| formula | space group | method | result |
|---|---|---|---|
| Mn2MoO6 | P2/c | r2SCAN+U | unit cell volume 206.1 Å³; number of formula units Z 2 |
| BaMgS₂ | Cmcm | SevenNet-l3i5 (machine-learned potential) | conventional cell volume 430.1 Å³; number of formula units Z 4 |